{"compound": "monoclinic VNb₃S₁₀", "space_group": "#6", "method": "PET-MAD-S 1.6+D3(BJ) (machine-learned potential)", "cell volume [Å³]": 374.1, "number of atoms in the cell": 14}
{"compound": "rhombohedral In₂Hf₂N", "space_group": "#166", "method": "PET-OMAD-S (machine-learned potential)", "cell volume (hexagonal axes) [Å³]": 273.3, "number of formula units Z": 3}
{"compound": "Ba2SeTe", "space_group": "P4/nmm", "method": "MACE-MPA-0 (machine-learned potential)", "cell volume [Å³]": 381.5, "number of formula units Z": 2}
{"compound": "cubic IrRbCs₂Br₆", "space_group": "#225", "method": "r2SCAN+rVV10", "cell volume [Å³]": 1428, "number of formula units Z": 4}
{"compound": "trigonal Nb₇LaO₁₉", "space_group": "#150", "method": "r2SCAN+rVV10", "cell volume (Z = 2) [Å³]": 676.1}
{"compound": "C2H7N4O5PZn", "space_group": "P21/c", "method": "r2SCAN+rVV10", "cell volume (80 atoms) [Å³]": 696.0}
{"compound": "rhombohedral Al₄B₃As₇", "space_group": "#160", "method": "PET-OMAD-S (machine-learned potential)", "cell volume (hexagonal axes) [Å³]": 792.6, "number of atoms in the cell": 42}
{"compound": "RhZn2Ge", "space_group": "P63/mmc", "method": "r²SCAN", "cell volume (8 atoms) [Å³]": 121.3, "volume per atom [Å³]": 15.16}
{"compound": "orthorhombic HfZnCuLiS₄", "space_group": "#16", "method": "SevenNet-0 (machine-learned potential)", "cell volume [Å³]": 167.2, "number of atoms in the cell": 8}
{"compound": "rhombohedral NiV₃TiZr", "space_group": "#160", "method": "PBEsol", "cell volume (hexagonal axes, Z = 3) [Å³]": 263.0}
{"compound": "monoclinic VSbO₄", "space_group": "#9", "method": "r²SCAN", "cell volume [Å³]": 299.0, "number of formula units Z": 4, "volume per atom [Å³]": 12.46}
{"compound": "Sc2In3AlN6", "space_group": "Cmmm", "method": "PET-OMAD-S (machine-learned potential)", "cell volume (Z = 2) [Å³]": 275.4, "volume per atom [Å³]": 11.47}
{"compound": "cementite-type Cr₃C", "method": "PBEsol", "cell volume [Å³]": 150.7, "number of atoms in the cell": 16}
{"compound": "Ca2SiSe4", "space_group": "Pnma", "method": "r²SCAN", "cell volume [Å³]": 793.5, "number of formula units Z": 4}
{"compound": "tetragonal Co₃CuO₄", "space_group": "#115", "method": "r2SCAN+U", "cell volume [Å³]": 185.3, "number of atoms in the cell": 16}
{"compound": "trigonal Al₂CaSi₂", "space_group": "#164", "method": "PBEsol+D3", "cell volume (5 atoms) [Å³]": 101.6}
{"compound": "MgCr2O4", "space_group": "Fd-3m", "method": "r2SCAN+U+rVV10", "cell volume (56 atoms) [Å³]": 577.4}
{"compound": "Li4O(SO4)", "space_group": "F-43m", "method": "r2SCAN+D4", "cell volume [Å³]": 466.8, "number of formula units Z": 4, "volume per atom [Å³]": 11.67}
{"compound": "Pb2HfTiO6", "space_group": "I4mm", "method": "PBE", "cell volume [Å³]": 277.3, "number of formula units Z": 2}
{"compound": "alpha-TiCl₃", "space_group": "#148", "method": "rev-vdW-DF2", "cell volume (hexagonal axes) [Å³]": 534.6, "number of formula units Z": 6}
{"compound": "WNi4Pd3", "space_group": "I4/mmm", "method": "r²SCAN", "cell volume [Å³]": 203.8, "number of formula units Z": 2}
{"compound": "rhombohedral Al₂In₂Sc₃N₇", "space_group": "#160", "method": "HSE06", "cell volume (hexagonal axes, Z = 3) [Å³]": 451.7, "volume per atom [Å³]": 10.75}
{"compound": "NaSn4Se8", "space_group": "P-3m1", "method": "r2SCAN+rVV10", "cell volume (Z = 1) [Å³]": 361.7}
{"compound": "tetragonal Nb₂Al₂Ca₃BaO₁₂", "space_group": "#107", "method": "PBEsol", "cell volume [Å³]": 471.9, "number of formula units Z": 2, "volume per atom [Å³]": 11.80}
{"compound": "orthorhombic Ti₂ZrN₃", "space_group": "#71", "method": "MACE-MPA-0 (machine-learned potential)", "cell volume (Z = 2) [Å³]": 126.6, "volume per atom [Å³]": 10.55}
{"compound": "orthorhombic BiPS₄", "space_group": "#73", "method": "r²SCAN", "cell volume (Z = 16) [Å³]": 2373}
{"compound": "rhombohedral BiSbSe₃", "space_group": "#160", "method": "PBE+D3(BJ)", "cell volume (hexagonal axes) [Å³]": 407.9, "number of atoms in the cell": 15, "volume per atom [Å³]": 27.20}
{"compound": "Sr2WMoO6", "space_group": "P21/c", "method": "r2SCAN+U", "cell volume [Å³]": 259.8, "number of formula units Z": 2, "volume per atom [Å³]": 12.99}
{"compound": "CsSrScBr6", "space_group": "P-31c", "method": "r2SCAN+rVV10", "cell volume (Z = 2) [Å³]": 728.5}
{"compound": "tetragonal Cu₂Co", "space_group": "#139", "method": "EAM (force field)", "cell volume (6 atoms) [Å³]": 69.61, "volume per atom [Å³]": 11.60}
{"compound": "cubic Pt₄BaK", "space_group": "#216", "method": "PBE", "cell volume [Å³]": 499.9, "number of formula units Z": 4, "volume per atom [Å³]": 20.83}
{"compound": "CsCu2P", "space_group": "I41/amd", "method": "r²SCAN", "cell volume [Å³]": 480.0, "number of formula units Z": 4}